DFT results

formula  space group  system  method  remark  result
CuAlP2Se6  R3  As on Se's site, site 9b at 0.03 0.65 0.98  r2SCAN+rVV10 with HSE06 band edges  -  no-phonon line energy for hole trapping by the defect in charge state -1 1.19 eV; E_rel (h⁺ capture at q = -1) 0.41 eV; mean energy of the phonons coupled to hole capture by a centre of charge -1 15 meV; lower-bound Huang-Rhys factor for capture of a hole by the defect with charge -1 27.8; classical barrier height E_b for nonradiative h⁺ capture at q = -1 0.38 eV; PL peak position for radiative hole capture by the -1 charge state 0.78 eV
Ag2CdSiS4  Pmn21  -  r2SCAN with spin–orbit coupling  -  intrinsic σ/τ at 900 K 0.00046 ×10¹⁸ per Ω m s
B2NP  P-4m2, No. 115  +1% uniaxial strain parallel to [001]  GFN1-xTB (tight binding)  -  volume per atom 8.9 Å³ per atom
ordered chalcopyrite zinc tin phosphide  -  substitutional Sb on the Sn site (Sb_Sn)  HSE  -  (0/+) level relative to the valence band maximum 1.38 eV; (0/+) level's depth below the conduction band minimum 0.30 eV
magnesium chromate  C2/m, No. 12  -  r²SCAN  -  b-axis electron effective mass 3.6 mₑ; effective electron mass at 18° to the a* axis 9.4 mₑ; effective electron mass at 18° to the c direction 13 mₑ
TmY2N3  P-3m1, No. 164  -  HSE  4f levels left out  calculated smallest direct gap 1.56 eV
Ba2Pt3AuBi4  P-4m2, No. 115  -  r2SCAN+rVV10  -  Ba 5p PDOS per atom integrated over occupied states 6.0; occupied Ba 5p band centre relative to E_F -13.74 eV; Pt 5d PDOS per atom integrated over occupied states 9.2; occupied Pt 5d band centre relative to E_F -3.04 eV; Au 5d PDOS per atom integrated over occupied states 9.7; occupied Au 5d band centre relative to E_F -4.69 eV
Ba4Bi2P  C2/m, No. 12  -  r2SCAN+rVV10  -  elastic modulus c11 26.8 GPa; elastic modulus c12 18.8 GPa; elastic modulus c13 19.8 GPa; elastic modulus c22 58.8 GPa; elastic modulus c23 22.7 GPa; elastic modulus c33 58.5 GPa
Pd2Ni2GeSi  P4mm  -  GGA-PBEsol  -  minimum optical phonon frequency ω_min at the Γ point (imaginary modes negative) 115.6 cm^-1; ab-plane electron-phonon resistivity at 300 K 10.81 uOhm cm; ρ_c (phonon-limited, 300 K) 11.29 uOhm cm; electron-phonon mass enhancement parameter λ 0.119; mean free path l_e of conduction electrons at 300 K 26.60 nm
CrV3Se8  R-3m  -  r2SCAN with spin–orbit coupling  -  local orbital moment on V for spin quantisation along the c axis -0.022 μ_B; m_L(V) with spins along the a direction -0.018 μ_B
Na3Zn2O4  Pnnm, No. 58  -  r²SCAN  -  magnetization 0.076 T; spin polarization at E_F -53 %
MgInMoO4  Imma  -  r2SCAN+U  -  K_0 152 GPa
Sr2MgBi2  Cmc21, No. 36  -  HSE06 with spin–orbit coupling  -  equilibrium electron-hole pair density of the undoped crystal at 300 K 1.9e+14 per cm³; equilibrium electron-hole pair density of the undoped crystal at 600 K 9e+16 per cm³; equilibrium electron-hole pair density of the undoped crystal at 900 K 1.1e+18 per cm³
Sn2GePb5  Cmm2  +3% biaxial strain in the (001) plane  HSE  -  near-Fermi-level density of states (DOS, window half-width ≈ 0.2 eV) 0.157 states/eV per atom; strain-induced change in total energy 9.449 meV atom⁻¹; direction-averaged in-plane stress σ_ip (positive for tension) 1.256 GPa
Gd3Pd4Zn4  Immm, No. 71  -  r²SCAN  -  K_0 99 GPa
Sr2BiSbO6  C2/m, No. 12  -  r²SCAN  -  modulus of rigidity 47.9 GPa; tensile modulus 128 GPa; ν 0.34; crystallographic density D_x 6.77 g cm⁻³; incompressibility K 134 GPa; A_U 2.0
Hg2CuTi-type Mn2CoGe  -  ε_biax = -1.5% in the (001) plane  LDA  -  near-Fermi-level density of states (DOS, window half-width ≈ 0.2 eV) 0.829 states/eV per atom; ⟨v_F⟩ 1.297 10⁵ m/s; degree of spin polarisation around E_F 86.67 %; maximum spin magnetic moment on a single atom 2.431 μ_B; E_MAE (easy axis > 0) 0.032 meV atom⁻¹; K_MCA (> 0 for an easy axis) 0.479 MJ/m³
Y3NbPd12  P4/mmm, No. 123  -  r²SCAN  -  ω_p 3.33 eV; √⟨v_F²⟩ 6.44 ×10⁵ m/s; ρλ 29.8 ×10⁻¹⁶ Ω m²; minimum plasma frequency 3.10 eV; maximum plasma frequency 3.44 eV; ρλ product along the best axis 26.8 ×10⁻¹⁶ Ω m²
RbHgPdCl5  C2/c  -  r2SCAN+rVV10  -  calculated smallest direct gap 0.96 eV; calculated band-gap energy (incl. SOC) 0.91 eV
MgHfCu4  F-43m, No. 216  -  PET-MAD-S 1.6 (machine-learned potential)  -  volume per atom 14.1 Å³ per atom
β-gallium oxide  -  Ga-vacancy-assisted migration of Ga-site Ge, doubly negative  r²SCAN  this method missed its lab check  migration barrier along [0 1 0] 2.86 eV
wurtzite AlAs  P63mc  -  r²SCAN  -  elastic modulus c11 140 GPa; elastic modulus c12 51.2 GPa; elastic modulus c13 34.8 GPa; elastic modulus c33 161 GPa; elastic modulus c44 35.8 GPa
LaAgPb  P63mc  -  HISS+SOC  -  near-Fermi-level density of states (DOS, window half-width ≈ 0.2 eV) 0.120 states/eV per atom
CoPdCu2In  P3m1, No. 156  using the CoPdAu2In cell parameters  PET-OMat-S (machine-learned potential)  -  minimum optical phonon frequency ω_min at the Γ point (imaginary modes negative) 62.74 cm^-1